At the DFT-LDA level, cubic CuOSc3 (space group Pm-3m, no. 221) shows a unit-cell volume of 76.20 Å³ and a number of atoms in the cell of 5.
According to DFT (PBEsol), hexagonal Hf5O6Zr (space group P-6, no. 174) has a unit-cell volume of 147.8 Å³ and a number of atoms in the cell of 12.
At the rVV10 level, rhombohedral Si2Te3 (disilicon tritelluride) (space group R-3m, no. 166) shows a unit cell volume (hexagonal axes) of 408.3 Å³ and a number of formula units Z of 3.
At the LAK level, orthorhombic LaNi (space group Cmcm, no. 63) shows a conventional cell volume (Z = 4) of 197.2 Å³.
According to r2SCAN meta-GGA, orthorhombic FeMnTa (space group Imma, no. 74) has a unit-cell volume (12 atoms) of 163.0 Å³.
At the SevenNet-l3i5 (machine-learned potential) level, trigonal Co4Nb2Si3 (space group P-3m1, no. 164) (remark: doubtful: it relaxed to a cell whose proportions differ from the given one's by over 8%) shows a unit cell volume (Z = 1) of 115.0 Å³.
At the r2SCAN+rVV10 level, monoclinic AlSe3Y (space group Cm, no. 8) shows a unit cell volume (20 atoms) of 522.6 Å³.
According to DFT (PBE), cubic AuBiCa has a cell volume (12 atoms) of 338.6 Å³.
At the MS1 level, cubic NbNi3 (space group Pm-3m, no. 221) shows a unit-cell volume of 48.12 Å³, a number of atoms in the cell of 4 and a volume per atom of 12.03 Å³.
According to MACE-MPA-0 (machine-learned potential), tetragonal MnPbSc (space group P4/nmm, no. 129) has a cell volume V of 129.7 Å³ and a number of formula units Z of 2.
At the r2SCAN meta-GGA level, triclinic B5C36N5 (space group P1, no. 1) shows a volume of the conventional unit cell of 426.0 Å³, a number of atoms in the cell of 46 and a volume per atom of 9.260 Å³.
According to DFT (PBEsol), orthorhombic Mg4SSeTe2 (space group Amm2, no. 38) has a conventional cell volume of 456.3 Å³ and a number of formula units Z of 2.